DFT results

1. Nb3Mo2Co [Cmmm]: r2SCAN unit cell volume (Z = 4) 385.7 Å³, volume per atom 16.07 Å³
2. AlGa₃P₄ [No. 215]: PET-MAD-S 1.6 (machine-learned potential) volume of the unit cell (8 atoms) 162.5 Å³
3. HfSi₄Ti [No. 22]: PET-OMat-S (machine-learned potential) unit cell volume 366.4 Å³, number of atoms in the cell 24
4. wurtzite BeO: Tersoff (force field) cell volume 29.66 Å³, number of atoms in the cell 4
5. Al₂Ga₂HfSc₃ [No. 12]: MACE-MPA-0 (machine-learned potential) unit-cell volume (16 atoms) 301.5 Å³, volume per atom 18.85 Å³
6. NbO₃Pb [No. 221]: r2SCAN unit-cell volume 66.83 Å³, number of formula units Z 1
7. MoO₅V [No. 1]: r²SCAN+U+rVV10 cell volume V (Z = 5) 447.3 Å³, volume per atom 12.78 Å³
8. perovskite F₃KMg: PBEsol unit-cell volume (Z = 1) 63.27 Å³
9. Al₂CuW [No. 123]: EAM (force field) (remark: doubtful: it relaxed to a cell whose proportions differ from the given one's by over 8%) cell volume (Z = 1) 64.29 Å³
10. monoclinic ZrO2 [P21/c]: LDA unit cell volume 136.8 Å³, number of formula units Z 4
11. Bi8Te5S7 [R3m]: PBE unit-cell volume (hexagonal axes) 1911 Å³, number of formula units Z 3, volume per atom 31.85 Å³
12. CaPdZn [No. 62]: r2SCAN unit cell volume 239.3 Å³, number of atoms in the cell 12
13. antiferrodistortive O₃SrTi: PBEsol unit cell volume (Z = 4) 235.1 Å³
14. B2PN [P-4m2]: LDA volume of the conventional unit cell 33.83 Å³, number of formula units Z 1
15. T2-Al₂C₂Mg: sX-LDA unit cell volume (Z = 1) 54.48 Å³, volume per atom 10.90 Å³
16. AgCs₂S₄Ta [No. 70]: r2SCAN unit cell volume 2132 Å³, number of atoms in the cell 64